Computed values

| crystal | space group | case | theory | remark | CBM effective mass [m_0] |
|---|---|---|---|---|---|
| orthorhombic Cd₂UTcO₈ | #65 | - | r2SCAN | - | 6.10 |
| orthorhombic C₅H₆N₂ | #19 | - | r2SCAN+rVV10 | - | 2.70 |
| InSbO4 | P21/c | - | r2SCAN | - | 0.24 |
| orthorhombic CrCmS₃ | #62 | - | r2SCAN | - | 0.56 |
| monoclinic CsSrVS₄ | #11 | - | r2SCAN+rVV10 | - | 2.30 |
| brownmillerite Sr₂In₂O₅ | #46 | ε_biax = -0.8% in the (100) plane | PBEsol | - | 0.30 |
| rhombohedral CsScS₂ | #166 | - | r2SCAN | - | 0.54 |
| monoclinic SrPbC₄N₄S₄ | #5 | - | BEEF-vdW | doubtful | 0.98 |
| orthorhombic RbBe₄(BO₃)₃ | #62 | - | r2SCAN | - | 0.58 |
| Cd4B6O13 | I-43m | - | r2SCAN | - | 0.58 |
| TbTaO4 | C2/c | - | r2SCAN | - | 1.50 |